DFT-r2SCAN run on YCu4Zn in F-43m finished: free-carrier plasma energy without interband screening = 4.67 eV, lowest-energy plasmon = 13.10 eV, −ε1/ε2 at 633 nm = 0.44, fraction of incident sunlight absorbed by an opaque specimen = 38 %, visible light transmittance of a 10 nm film = 23 %, average interband ε₂ between 800 and 2500 nm = 33
r²SCAN+rVV10 run on SrBi3 in C2/m finished: calculated band gap in the presence of spin-orbit coupling = 0.00 eV; vs measured: SrBi3 (L1_2, Pm-3m): band gap = 0 eV (a metal, no gap)